{"formula": "VY3O6", "sg": "Ibca", "xc": "r2SCAN", "remark": "with a line 90% as strong at 364 cm⁻¹", "strongest IR peak wavenumber [cm-1]": 300}